DFT-r2SCAN run on CdMgSeTe (#31) finished: cell volume V = 244.6 Å³, number of formula units Z = 2
DFT-PBEsol run on Fe5MoGe2 (#115) finished: unit cell volume = 96.54 Å³, number of formula units Z = 1